Calculated properties

We ran r²SCAN+rVV10 on ordered BaTe0.5S0.5 (#123) and found that its shortest Ba–S distance is 3.37 angstrom and its shortest Ba–Te distance is 3.37 angstrom.
We ran r²SCAN+rVV10 shifted to the HSE06 gap on Hg5I2 (C2/m) and found that its refractive index in the long-wavelength limit is 3.50, its electronic dielectric constant is 12.2, its index of refraction n for 589 nm light is 4.22, its long-wavelength Δn is 0.587, its birefringence at 589 nm is 1.407 and its lowest photon energy with direct absorption coefficient α_dir ≥ 1 μm⁻¹ is 1.22 eV.
When Ni4Sc3Ge4 (#71) is calculated with DFT (r2SCAN), the mean net atomic charge of Sc from Bader analysis is 1.59 e, the mean net atomic charge of Ni from Bader analysis is -0.52 e and the mean net atomic charge of Ge from Bader analysis is -0.68 e.
When AgCrP2S6 (P2/c) is calculated with DFT (r2SCAN) (remark: not the ground state), the conduction-band effective mass is 1.49 m_e.
We ran DFT (r2SCAN) on Ag3Cu2Sc3 (#189) and found that its reflectivity at 450 nm is 47 %, its reflectivity at 550 nm is 55 %, its reflectivity at 633 nm is 58 % and its reflectivity at 650 nm is 57 %.
When Sn3Pt4Ca2Sb (#115) is calculated with DFT (r2SCAN), the Ca-3d N(EF) per eV per Ca atom is 0.31, the Pt-5d N(EF) per eV per Pt atom is 0.27, the Sn-5s N(EF) per eV per Sn atom is 0.071, the Sn-5p N(EF) per eV per Sn atom is 0.46, the Sb-5s N(EF) per eV per Sb atom is 0.069 and the Sb-5p N(EF) per eV per Sb atom is 0.25.
When the HgCs2I4 (001) surface (#11) (top layer Cs, then I) is calculated with r²SCAN+rVV10, the energy of filled surface states above the top of the valence band is 0.12 eV and the tensile surface stress τ averaged over in-plane directions is 0.1 N/m.
We ran DFT (r2SCAN) on CdZnMg2S4 (#82) (remark: without LO-TO splitting) and found that its top zone-centre optical mode is 360 cm^-1.